Simulation summary

| Compound | Space group | Functional | Result |
|---|---|---|---|
| Ag<sub>3</sub>Pt<sub>5</sub> | #166 | optB88-vdW | unit cell volume (hexagonal axes) 392.4 Å³; number of atoms in the cell 24 |
| SnWO4 | I41md | DFT (PBEsol) | volume of the unit cell 297.6 Å³; number of formula units Z 4 |
| Ag<sub>2</sub>LiRbSe<sub>2</sub> | #12 | r²SCAN+D3(BJ)-ATM | volume of the conventional unit cell 362.3 Å³; number of formula units Z 2; volume per atom 30.19 Å³ |
| Au<sub>2</sub>EuB<sub>2</sub> | #70 | PBE+U | unit cell volume 681.6 Å³; number of atoms in the cell 40 |
| ZnZrMg | #129 | SOGGA11 | conventional cell volume (6 atoms) 124.5 Å³; volume per atom 20.76 Å³ |
| Zn<sub>2</sub>Hg<sub>2</sub>STe<sub>3</sub> | #6 | Stillinger-Weber (force field) | conventional cell volume 226.1 Å³; number of atoms in the cell 8; volume per atom 28.27 Å³ |
| Rh<sub>2</sub>LaSi<sub>2</sub> | #139 | DFT (PBE) | unit cell volume (Z = 2) 177.1 Å³; volume per atom 17.71 Å³ |
| Sn<sub>3</sub>PdAu<sub>4</sub> | #25 | r2SCAN meta-GGA | cell volume 173.3 Å³; number of atoms in the cell 8; volume per atom 21.67 Å³ |
| AlHg<sub>2</sub>CuS<sub>4</sub> | #82 | r2SCAN meta-GGA | unit cell volume (Z = 2) 349.0 Å³ |
| lanthanum magnesium titanate | #148 | r2SCAN meta-GGA | unit-cell volume (hexagonal axes, 30 atoms) 364.2 Å³ |
| AlZnLa<sub>3</sub>S<sub>7</sub> | #173 | r²SCAN+rVV10 | cell volume 550.6 Å³; number of formula units Z 2; volume per atom 22.94 Å³ |
| platinum dibismuthide | #157 | DFT-LDA | volume of the unit cell (Z = 3) 223.3 Å³; volume per atom 24.82 Å³ |
| LiPd<sub>7</sub> | #225 | DFT-LDA | volume of the conventional unit cell (Z = 4) 443.6 Å³ |
| NiCo3 | P4/mmm | r2SCAN meta-GGA | volume of the conventional unit cell (Z = 2) 87.09 Å³ |
| SnAgK | #139 | r²SCAN+rVV10 | unit cell volume (Z = 4) 362.0 Å³; volume per atom 30.17 Å³ |
| Nd3Bi7 | Immm | r²SCAN+rVV10 | volume of the unit cell (Z = 4) 1271 Å³ |
| HfMoC2 | R-3m | r2SCAN meta-GGA | conventional cell volume (hexagonal axes, Z = 3) 135.4 Å³ |
| Mn<sub>2</sub>Zr<sub>2</sub>CSn<sub>2</sub> | #139 | DFT (PBEsol) | unit cell volume (Z = 2) 235.0 Å³; volume per atom 16.78 Å³ |
| In<sub>3</sub>Cd<sub>2</sub>Ac<sub>3</sub> | #63 | r2SCAN meta-GGA | volume of the unit cell (32 atoms) 1008 Å³ |
| MoBe<sub>2</sub>KF<sub>8</sub> | #148 | r²SCAN+U | cell volume V (hexagonal axes, 36 atoms) 466.2 Å³; volume per atom 12.95 Å³ |
| gadolinium ditelluride | #129 | r2SCAN meta-GGA | conventional cell volume 178.7 Å³; number of atoms in the cell 6 |
| B20 iron monosilicide | - | r2SCAN meta-GGA | unit cell volume (8 atoms) 85.45 Å³ |
| TiCo<sub>2</sub>Mo | #139 | r2SCAN meta-GGA | unit-cell volume 101.7 Å³; number of atoms in the cell 8; volume per atom 12.71 Å³ |
| BiZn<sub>2</sub>Pb<sub>2</sub>SbF<sub>2</sub> | #99 | BLYP | cell volume V (Z = 1) 198.7 Å³ |
| InZnLa<sub>2</sub> | #123 | r2SCAN meta-GGA | volume of the conventional unit cell 114.8 Å³; number of formula units Z 1 |
| B2 rhodium aluminide | #221 | DFT (PBEsol) | unit-cell volume (Z = 1) 26.26 Å³; volume per atom 13.13 Å³ |
| bcc molybdenum | - | DFT (PBEsol) | unit-cell volume (2 atoms) 30.64 Å³ |
| TbCoBeSi | Cmcm | DFT (PBE) | unit-cell volume 244.3 Å³; number of atoms in the cell 16 |
| Al<sub>3</sub>Pd<sub>5</sub> | #65 | DFT-LDA | volume of the unit cell 220.8 Å³; number of atoms in the cell 16 |
| cubic perovskite potassium trifluoronickelate | - | SevenNet-0 (machine-learned potential) | unit-cell volume (5 atoms) 67.56 Å³; volume per atom 13.51 Å³ |
| rock-salt CsH | Fm-3m | r²SCAN+rVV10 | unit-cell volume 248.3 Å³; number of atoms in the cell 8; volume per atom 31.04 Å³ |
| Cd6Te5S | I222 | r2SCAN meta-GGA | cell volume 716.8 Å³; number of formula units Z 2 |